DFT results

Crystal, Symmetry, Method, Result
PtSSe, "P63mc, hexagonal", MACE-MPA-0+D3(BJ) (machine-learned potential), volume of the unit cell 122.0 Å³; number of atoms in the cell 6
CuBO2, I-42d, LDA, unit cell volume (16 atoms) 123.7 Å³
CaRb2F2I2, "I4/mmm, tetragonal", GGA-PBEsol, unit cell volume (Z = 2) 398.4 Å³
ZnCdTeSe, Pmm2, PET-MAD-S 1.6 (machine-learned potential), unit cell volume 114.5 Å³; number of formula units Z 1; volume per atom 28.61 Å³
Tl2HfCl2Br4, C2/m, GGA-PBEsol, unit cell volume (18 atoms) 538.1 Å³
NaCa9, P4/mmm, r²SCAN, unit cell volume (10 atoms) 425.7 Å³
NaYPO4F, "C2/m, monoclinic", r²SCAN, volume of the conventional unit cell (Z = 4) 384.6 Å³
TbMn2Al2C, P4/mmm, r²SCAN, unit cell volume 91.44 Å³; number of atoms in the cell 6; volume per atom 15.24 Å³
HgZn3SSe3, "Pm, monoclinic", MACE-MPA-0 (machine-learned potential), cell volume V 195.7 Å³; number of formula units Z 1
WTa2CN2, "P-6m2, hexagonal", GGA-PBE, cell volume V (Z = 1) 64.89 Å³; volume per atom 10.82 Å³
Ba2IrGa, R3m, rev-vdW-DF2, unit cell volume (hexagonal axes) 428.6 Å³; number of formula units Z 3
defect chalcopyrite zinc thiogallate, -, revPBE, conventional cell volume 313.9 Å³; number of formula units Z 2; volume per atom 22.42 Å³
Ta2O5, Pbam, SevenNet-l3i5 (machine-learned potential), volume of the unit cell 253.8 Å³; number of atoms in the cell 14
Al2AgTe3I, "Cm, monoclinic", GGA-PBEsol, cell volume 453.7 Å³; number of formula units Z 2
B2 RuTi, Pm-3m, GGA-PBEsol, conventional cell volume 28.20 Å³; number of formula units Z 1
ZnLu2Si2, "Immm, orthorhombic", GGA-PBEsol, volume of the unit cell 183.1 Å³; number of formula units Z 2